r²SCAN run on Ba2PbSrO4 in Cmmm (remark: doubtful) finished: directional harmonic mean hole mass ⟨1/m_h*⟩⁻¹ = 0.857 m0
r2SCAN+D3(BJ) run on GeCl₃ in R3̄, #148 (remark: doubtful) finished: directional harmonic mean hole mass ⟨1/m_h*⟩⁻¹ = 2.400 m0
r2SCAN+D3(BJ) run on C₆H₁₂N₂PdS₄ in P1̄, #2, at 1.5 GPa finished: directional harmonic mean hole mass ⟨1/m_h*⟩⁻¹ = 2.294 m0
PBEsol run on MgSiPAs in I2₁2₁2₁, #24 finished: directional harmonic mean hole mass ⟨1/m_h*⟩⁻¹ = 0.281 m0, Hill shear modulus = 29.31 GPa, Young's modulus (Voigt–Reuss–Hill average) = 76.93 GPa, ν_VRH = 0.312, polycrystalline longitudinal elastic wave velocity v_l = 5.988 km s⁻¹
GLLB-SC run on Hf₂CN₄ in P3̄m1, #164, +3% biaxial strain in the (0001) plane (remark: doubtful) finished: directional harmonic mean hole mass ⟨1/m_h*⟩⁻¹ = 1.097 m0
r²SCAN run on Cd₂GeSe₄ in P1, #1 (remark: doubtful) finished: directional harmonic mean hole mass ⟨1/m_h*⟩⁻¹ = 0.985 m0
PBEsol run on Ti₃N₄ in C2/m, #12 (remark: doubtful: the gap is so narrow that the bands may be inverted) finished: directional harmonic mean hole mass ⟨1/m_h*⟩⁻¹ = 0.485 m0
r²SCAN run on Sn₂In₂IBr₅ in Cm, #8 finished: directional harmonic mean hole mass ⟨1/m_h*⟩⁻¹ = 0.714 m0, highest zone-center phonon frequency of the computed cell = 172.6 cm⁻¹, enthalpy of mixing ΔH_mix from the C2/m end members InSnI₃ and InSnBr₃ = 2.548 meV atom⁻¹
BEEF-vdW run on powellite (MoCaO₄), +1.6% biaxial strain in the (100) plane finished: directional harmonic mean hole mass ⟨1/m_h*⟩⁻¹ = 2.460 m0, energy relative to the unstrained structure = 2.220 meV atom⁻¹, mean in-plane normal stress in the tension-positive convention = 1.832 GPa
r²SCAN run on Au₄SrBaO₄ in I4̄m2, #119 finished: directional harmonic mean hole mass ⟨1/m_h*⟩⁻¹ = 0.417 m0, highest zone-center phonon frequency of the computed cell = 545.2 cm⁻¹
LDA run on MnCdSe₂ in Cm, #8, +1.6% biaxial strain in the (001) plane (remark: doubtful) finished: directional harmonic mean hole mass ⟨1/m_h*⟩⁻¹ = 0.317 m0
vdW-DF-cx run on BaCaNH in P63mc, +2.4% uniaxial strain along [0001] (remark: doubtful) finished: directional harmonic mean hole mass ⟨1/m_h*⟩⁻¹ = 1.728 m0
MS-B86bl run on ScYN₂ in P4/mmm, #123, 1 + 1 superlattice finished: directional harmonic mean hole mass ⟨1/m_h*⟩⁻¹ = 0.357 m0
WC run on CdCaPH in P6₃mc, #186 finished: directional harmonic mean hole mass ⟨1/m_h*⟩⁻¹ = 0.594 m0
LDA run on BaSrScNbO6 in Cm (remark: doubtful) finished: directional harmonic mean hole mass ⟨1/m_h*⟩⁻¹ = 1.795 m0
r2SCAN+D3(BJ)-ATM run on PdNa₂O₂ in Cmc2₁, #36 (remark: doubtful) finished: directional harmonic mean hole mass ⟨1/m_h*⟩⁻¹ = 2.684 m0